## Co2Si2Zr (I4/mmm)
PBE results
cell volume (10 atoms): 135.4 Å³

## ErMgPd (P-62m)
r2SCAN results
unit cell volume (9 atoms): 189.1 Å³

## BiF4Na (R-3m)
PBE results
cell volume (hexagonal axes): 279.1 Å³
number of atoms in the cell: 18
volume per atom: 15.50 Å³

## BiKO8W2 (I-4)
WC results
unit cell volume: 341.5 Å³
number of formula units Z: 2

## LaNbSn2 (Amm2)
r2SCAN results
cell volume V: 656.6 Å³
number of formula units Z: 6

## CrN3NbTi (P-3m1)
PET-OMat-S (machine-learned potential) results
unit-cell volume: 117.3 Å³
number of atoms in the cell: 12
volume per atom: 9.777 Å³

## MgO6Ru2 (P321)
r2SCAN results
unit cell volume (Z = 3): 273.5 Å³

## Ba2CuPt (R3m)
rev-vdW-DF2 results
cell volume (hexagonal axes, 12 atoms): 426.5 Å³

## Cr2In (I4/mmm)
r2SCAN results
conventional cell volume: 85.99 Å³
number of formula units Z: 2

## Cl4CuIn2 (C2/m)
r2SCAN+rVV10 results
unit cell volume: 334.6 Å³
number of formula units Z: 2

## Au5BaMgSi2 (P4/mmm)
r2SCAN results
unit cell volume: 202.6 Å³
number of atoms in the cell: 9
volume per atom: 22.51 Å³

## Al3Zr (P4/mmm)
r2SCAN results
cell volume V: 207.5 Å³
number of formula units Z: 3

## Hf3Mn4Ru4Ti4Zr (P-43m)
MACE-MPA-0 (machine-learned potential) results
cell volume (16 atoms): 246.9 Å³

## BY (Cmcm)
r2SCAN results
unit cell volume (Z = 4): 147.7 Å³
volume per atom: 18.46 Å³

## AlGa5Ti4Zn2 (Cm)
PBEsol results
volume of the conventional unit cell: 359.1 Å³
number of formula units Z: 2

## CdZn2Se3 (P3m1)
PET-OMAD-S (machine-learned potential) results
unit cell volume: 145.3 Å³
number of atoms in the cell: 6

## NaTlS (P3m1)
PET-OMat-S (machine-learned potential) results
cell volume V: 87.06 Å³
number of atoms in the cell: 3

## Cl6GaNpRb2 (P-1)
r2SCAN+rVV10 results
unit-cell volume (Z = 1): 322.8 Å³

## AsIn (P6_3/mmc)
HISS results
unit cell volume: 91.10 Å³
number of atoms in the cell: 4
volume per atom: 22.77 Å³

## In3NP2 (P3m1)
r2SCAN results
conventional cell volume: 133.1 Å³
number of formula units Z: 1

## cubic Laves phase Ir2La
AM05 results
volume of the unit cell: 442.8 Å³
number of formula units Z: 8
volume per atom: 18.45 Å³

## HfTe4 (P4/mcc)
PET-OMAD-S (machine-learned potential) results
cell volume (Z = 2): 306.9 Å³
volume per atom: 30.69 Å³

## Al5As3Se3 (Pmm2)
LAK results
unit-cell volume: 272.2 Å³
number of formula units Z: 1

## Cu2Mn2NiO6 (R3)
PBEsol results
unit cell volume (hexagonal axes, Z = 3): 317.6 Å³